## HfTiSi in P4/nmm, (001) surface, 14.5 Å film
PBEsol+DMFT results
electronic heat capacity coefficient: 6.498 mJ/(mol K²)

## orthorhombic GdTi₂Ir₂ in Fmmm, #69
PBEsol+DMFT results
electronic heat capacity coefficient: 12.645 mJ/(mol K²)

## tetragonal Y₂IrAu in P4/mmm, #123
r2SCAN results
E_above_hull: 13 meV per atom
cohesive energy: 5.60 eV atom⁻¹
DOS at the Fermi level: 0.53 per eV per atom
bare Sommerfeld coefficient: 5.04 mJ/(mol K²)
D_calc: 10.95 g/cc
formation energy E_f calculated with spin–orbit coupling (SOC): -0.897 eV atom⁻¹

## MoWCr4 in F-43m, 1 + 1 superlattice
PBEsol+DMFT results
electronic heat capacity coefficient: 28.050 mJ/(mol K²)

## tetragonal Ca₂Ni₂O₅ in P4/mmm, #123, +2.4% biaxial strain in the (110) plane
PBEsol+DMFT results
remark: doubtful: differences from other cells or methods may come from unequal k-meshes, smearings or other settings
electronic heat capacity coefficient: 24.318 mJ/(mol K²)

## Y2CoPtAl4 in Amm2
r2SCAN results
E_above_hull: 45 meV per atom
cohesive energy: 4.90 eV atom⁻¹
DOS at the Fermi level: 0.59 per eV per atom
bare Sommerfeld coefficient: 11.12 mJ/(mol K²)
D_calc: 6.06 g/cc
formation energy E_f calculated with spin–orbit coupling (SOC): -0.774 eV atom⁻¹

## Mg4NiIr in P4/mmm
r2SCAN results
E_above_hull: 74 meV per atom
cohesive energy: 3.31 eV atom⁻¹
DOS at the Fermi level: 0.36 per eV per atom
bare Sommerfeld coefficient: 5.10 mJ/(mol K²)
D_calc: 5.79 g/cc
formation energy E_f calculated with spin–orbit coupling (SOC): -0.197 eV atom⁻¹

## β-triuranium octoxide (U3O8)
r2SCAN+U results
isochoric molar heat capacity at 50 K: 46 J/(mol K)
isochoric molar heat capacity at 100 K: 114 J/(mol K)
isochoric molar heat capacity at 200 K: 191 J/(mol K)
isochoric molar heat capacity at 298 K: 226 J/(mol K)
isochoric molar heat capacity at 600 K: 260 J/(mol K)
isochoric molar heat capacity at 1000 K: 268 J/(mol K)
lab value: U3O8 (Amm2): heat capacity 59.8 cal/(mol K) (276 to 314 K, mean over the temperature range)

## hexagonal MgNi₆As₃P in P-6m2, #187
r2SCAN results
E_above_hull: 58 meV per atom
cohesive energy: 4.16 eV atom⁻¹
DOS at the Fermi level: 0.52 per eV per atom
bare Sommerfeld coefficient: 13.4 mJ/(mol K²)
D_calc: 7.41 g/cc

## cubic Y₁₂MgFe₆ in Im-3, #204
r2SCAN results
E_above_hull: 94 meV per atom
cohesive energy: 4.09 eV atom⁻¹
DOS at the Fermi level: 0.94 per eV per atom
bare Sommerfeld coefficient: 42.2 mJ/(mol K²)
D_calc: 4.90 g/cc

## Mg2YNi2 in I4/mmm
PBEsol+DMFT results
electronic heat capacity coefficient: 8.685 mJ/(mol K²)

## tetragonal Ca₂ZrPt₄Ga₃ in P-4m2, #115
r2SCAN results
E_above_hull: 57 meV per atom
cohesive energy: 5.08 eV atom⁻¹
DOS at the Fermi level: 0.51 per eV per atom
bare Sommerfeld coefficient: 12.0 mJ/(mol K²)
D_calc: 9.95 g/cc
formation energy E_f calculated with spin–orbit coupling (SOC): -0.957 eV atom⁻¹